DFT results

monoclinic Si2HI (P2_1) was studied in r²SCAN+rVV10, where its formation energy relative to the convex hull equals 54 meV atom⁻¹, its cohesion energy equals 3.44 eV/atom, its density equals 3.02 g/cc and its ΔEf with SOC equals -0.083 eV/atom.
monoclinic RbHfSe2F (P2_1/m) was studied in r²SCAN+rVV10, where its formation energy relative to the convex hull equals 0.0 meV atom⁻¹, its cohesion energy equals 5.01 eV/atom, its density equals 5.59 g/cc and its ΔEf with SOC equals -2.248 eV/atom.
triclinic C9H8N2O7S (P-1) was studied in r²SCAN+rVV10, where its formation energy relative to the convex hull equals 309 meV atom⁻¹, its cohesion energy equals 4.90 eV/atom and its density equals 1.90 g/cc.
Within r²SCAN+U+rVV10, orthorhombic Cr(NH3)F3 (Aem2) is found to have a formation energy relative to the convex hull of 0.0 meV atom⁻¹ and a density of 2.93 g/cc.
Within r²SCAN+rVV10, tetragonal PaP2S6 (P4_2/m) is found to have a formation energy relative to the convex hull of 0.0 meV atom⁻¹, a cohesion energy of 4.45 eV/atom, a density of 3.49 g/cc and a ΔEf with SOC of -0.846 eV/atom.
RbPoS3 (P-1) was studied in r²SCAN+rVV10, where its formation energy relative to the convex hull equals 0.0 meV atom⁻¹, its cohesion energy equals 3.05 eV/atom, its density equals 4.42 g/cc and its ΔEf with SOC equals -0.475 eV/atom.
triclinic C10H8O2 (P-1) was studied in r²SCAN+rVV10, where its formation energy relative to the convex hull equals 345 meV atom⁻¹, its cohesion energy equals 5.11 eV/atom and its density equals 1.44 g/cc.
Within r²SCAN+U, monoclinic SrNiSi2O6 (C2/c) is found to have a formation energy relative to the convex hull of 0.0 meV atom⁻¹ and a density of 4.32 g/cc.
Sr2Cr2O7 (P-1) was studied in r²SCAN+U, where its formation energy relative to the convex hull equals 70 meV atom⁻¹ and its density equals 4.12 g/cc.
Within r2SCAN meta-GGA, rhombohedral KBa3TaO6 (R-3c) is found to have a formation energy relative to the convex hull of 0.0 meV atom⁻¹, a cohesion energy of 5.84 eV/atom, a density of 6.32 g/cc and a ΔEf with SOC of -2.938 eV/atom.
tetragonal Tl2MgCrF6 (I4/mmm) was studied in r²SCAN+U, where its formation energy relative to the convex hull equals 51 meV atom⁻¹, its density equals 6.96 g/cc and its ΔEf with SOC equals -2.700 eV/atom.
orthorhombic Sr2TcO3N (Cmcm) was studied in r2SCAN meta-GGA, where its formation energy relative to the convex hull equals 0.0 meV atom⁻¹, its cohesion energy equals 5.51 eV/atom and its density equals 5.76 g/cc.